Simulation summary

## Rb2Zn3O4 [C2/c, monoclinic]
r²SCAN results
bulk modulus: 64 GPa

## C10H7N3S2 [P2_1/m, monoclinic]
HSE06 results
theoretical band gap: 3.28 eV

## Rb3Sn2Br4Cl3 [Imm2, orthorhombic]
r²SCAN+rVV10 results
formation energy: -1.54 eV per atom

## Ti3Pt [Pm-3n, cubic], lead on the titanium site (PbTi), substituted fraction x = 1/24
r²SCAN results
lattice constant a: 5.048 Å
mean distance from the doped site to its 14 nearest neighbours: 2.999 Å
change in volume per atom: 1.556 %

## HfSn [P213]
PBEsol results
density: 11.26 g/cm³
energy above competing phases: 103 meV/atom
states at Fermi level: 0.89 per eV per atom

## InGa2AlO6 [Pna21]
r²SCAN+rVV10 results
density: 5.93 g/cm³
energy above competing phases: 41 meV/atom

## Ba4SiAt4 [C2/m, monoclinic]
r²SCAN+rVV10 results
electrons per atom (filled shells, Ba 5p): 6.0
band centre from the valence band top (filled shells, Ba 5p): -14.06 eV
electrons per atom (filled shells, Si 3p): 4.5
band centre from the valence band top (filled shells, Si 3p): -0.33 eV
electrons per atom (filled shells, At 6p): 5.7
band centre from the valence band top (filled shells, At 6p): -3.72 eV

## Ag2ZnGeTe4 [I-4]
r²SCAN results
electron-phonon coupling λ with 0.1 holes per atom in r2SCAN: 0.37
logarithmic mean energy of the phonons that couple with 0.1 holes per atom in r2SCAN: 7.1 meV
superconducting temperature by anisotropic theory with 0.1 holes per atom in r2SCAN: 0.2 K
superconducting temperature with 0.1 holes per atom in r2SCAN: 0.2 K

## Rb2InAt6O18 [R-3, rhombohedral]
HSE06 results
theoretical gap of one spin: 3.99 eV

## Cu4CoGe2S7 [C2, monoclinic]
r²SCAN results
remark: without LO-TO splitting
highest zone-center phonon: 392 cm⁻¹

## MnCrF5 [C2/c, monoclinic]
r²SCAN+U results
bulk modulus: 55 GPa

## LiCdBO3 [P-1]
r²SCAN results
highest phonon frequency: 1379 cm-1
highest longitudinal phonon frequency at gamma: 1378 cm-1
mean phonon frequency: 483 cm-1
Debye temperature of the mean phonon frequency: 927 K
widest phonon gap: 249 cm-1
zero point energy: 89.9 meV/atom

## amorphous Si89Al11 oxynitride with 65% N
r²SCAN+rVV10 results
remark: a learned potential made the glass
Cahill-Pohl minimum thermal conductivity at 300 K: 1.5 W/(m K)
Cahill-Pohl minimum thermal conductivity at high temperature: 2.2 W/(m K)
longitudinal speed of sound: 9.05 km/s
transverse speed of sound: 5.25 km/s

## CaNiPN [P4/nmm, tetragonal]
r²SCAN results
reflectance (450 nm): 26 %
reflectance (550 nm): 23 %
reflectance (633 nm): 15 %
reflectance (650 nm): 14 %

## Mg3Rh2Ga4 [C2/m, monoclinic]
r²SCAN results
interband ε2 (0.5 eV): 42
interband ε2 (0.75 eV): 19
interband ε2 (1 eV): 21
interband ε2 (1.25 eV): 19
interband ε2 (1.5 eV): 16
interband ε2 (2 eV): 13

## CsKAgF5 [Pmmm, orthorhombic], superlattice period 1 + 1
r²SCAN results
density: 3.902 g/cm³
mean distance to the nearest neighbour: 2.280 Å
lattice constant a: 4.351 Å
lattice constant b: 5.741 Å
lattice constant c: 6.386 Å
mean distance from Cs to its 10 nearest neighbours: 3.171 Å

## Na4NiRhO6 [C2, monoclinic]
HSE06 results
theoretical band gap: 1.53 eV

## ZnCd5Se6 [P31m, trigonal]
HSE06 results
theoretical band gap: 1.65 eV

## Zr6IrGa2 [P-62m, hexagonal]
r²SCAN results
colour CIELAB (L*): 77
colour CIELAB (a*): 1
colour CIELAB (b*): -1
colour CIELAB (C*): 1

## LaPtCuSi2 [I-4m2, tetragonal]
r²SCAN results
formation energy: -0.88 eV per atom

## Ca2Pt [Fm-3m, cubic]
r²SCAN results
elastic constant (C11): 102 GPa
elastic constant (C12): 19.9 GPa
elastic constant (C44): 11.4 GPa

## TiVInC [P63mc]
N12 results
density of states within about 0.2 eV of the Fermi level: 0.625 states/eV per atom

## non-crystalline TaLaHfOx (Ta:La:Hf = 64:22:14)
r²SCAN+rVV10 results
remark: a learned potential made the glass
density: 7.795 g/cm³
Young's modulus: 96.124 GPa
mean coordination of the cations: 6.339
mean bond length: 2.145 Å
formation energy: -3.308 eV/atom

## B4PAs2Sb [Pmm2]
r²SCAN results
lowest optical phonon at the zone centre (negative if imaginary): 125.8 cm⁻¹
mean lattice thermal conductivity at 300 K: 215.4 W/(m K)
mean lattice thermal conductivity at 300 K with a single isotope of each element: 255.2 W/(m K)

## Cs4AuCuAs2 [C2/m, monoclinic], -0.75% uniaxial deformation along [100]
HSE06 results
theoretical band gap: 1.61 eV

## Cu3N [Pm-3m], Cd on Cu's site, in equilibrium with the phases into which the crystal would decompose
r²SCAN with HSE06 band edges results
remark: further charges may be stable
formation energy with Fermi level at valence band top (charge -1): 2.04 eV

## K3VO3S [P2_1/m, monoclinic], mobile electrons
r²SCAN + SOC results
remark: The electrons are so heavy that they may hop rather than move in bands, which the calculation assumes
Seebeck coefficient at 300 K (doping 1e+18 per cm³): -751 μV/K
Seebeck coefficient at 300 K (doping 1e+19 per cm³): -553 μV/K
Seebeck coefficient at 300 K (doping 1e+20 per cm³): -355 μV/K
Seebeck coefficient at 300 K (doping 1e+21 per cm³): -162 μV/K

## AlInP2(112) (P-4m2) [zincblende (110)]/AlInN2(100) (Pmc2_1) [wurtzite (11-20)] interface
r²SCAN+rVV10 results
work of separation: 1.53 J/m²
shortest distance across: 1.75 Å
interface dipole: 0.81 eV

## LiAlCl4 [P21/c]
r²SCAN results
bulk modulus: 10 GPa

## SrFePdP [P4/nmm]
r²SCAN results
largest spin moment within a sphere: 2.48 μB

## CsP4N7 [Pnma, orthorhombic]
r²SCAN results
electron Frohlich coupling: 1.55
electron polaron binding: 157 meV
hole Frohlich coupling: 2.31
hole polaron binding: 235 meV

## Zr3SnO8 [P-43m, cubic]
HSE06 results
theoretical band gap: 5.78 eV